Computed values

Crystal, Symmetry, Functional, Result
Br1 I2, C2, r2SCAN+D3(BJ), lattice parameter a 7.023 Å; b 5.562 Å; lattice constant c 12.77 Å; ρ 4.551 g cm⁻³; avg. NN distance r_NN 2.759 Å; conventional unit-cell parameter β 102.4 degrees
Cl5 Hg7 In1 S6, P-1, PBEsol, lattice parameter a 7.389 Å; b 10.525 Å; lattice constant c 13.734 Å; angle between the b and c axes 109.35 degrees; lattice angle β 105.27 degrees; γ 93.17 degrees